Computed values

compound, symmetry, system, functional, margin for making hydrogen at pH 7 by HSE06 [eV], margin for making oxygen at pH 7 by HSE06 [eV], limiting margin for splitting neutral water by HSE06 at the most stable face [eV]
AgCdGaTe3, Cm, (010) slab, "band alignment (HSE06, as a correction to r²SCAN+rVV10)", -0.22, -0.17, -0.22